crystal; symmetry; theory; largest linear electro-optic coefficient [pm/V]; largest EO figure of merit n³r [pm/V]; maximum electro-optic figure of merit n³r/ε (ε along the field) [pm/V]
orthorhombic AlO4RbSi; Pna21; r2SCAN; 1.25; 4.61; 0.62